Calculated properties

Within r²SCAN, Na3Zn2O4 (Pnnm, #58) is found to have a magnetisation of 0.076 T and a spin polarisation at Fermi level of -53 %.
Within r²SCAN+U, Th3PuO8 (R-3m, #166) is found to have a magnetisation of 0.27 T.
ZrFe4Si2 (Pnnm, #58) was studied in r²SCAN, where its magnetisation equals 1.15 T and its spin polarisation at Fermi level equals -4 %.
Eu2O2Cl (P-3m1, #164) was studied in r²SCAN, where its magnetisation equals 1.59 T and its spin polarisation at Fermi level equals 100 %.
Within r²SCAN, Zr3MnIr2 (Cmmm, #65) is found to have a magnetisation of 0.27 T and a spin polarisation at Fermi level of -5 %.
K2SrUCl8 (P2/m, #10) was studied in r²SCAN+U, where its magnetisation equals 0.056 T.
Within r²SCAN+rVV10, Pu4PI5 (C2/m) is found to have a magnetisation of 0.80 T.
Within r²SCAN, FeCoRhGa (F-43m, #216) is found to have a magnetisation of 1.16 T and a spin polarisation at Fermi level of 93 %.